DFT results

| Compound | Space group | Theory | Mean spins with what they induce (Os) [μB] |
|---|---|---|---|
| OsTe2Cl12 | P-1 | r2SCAN+rVV10 | 2 |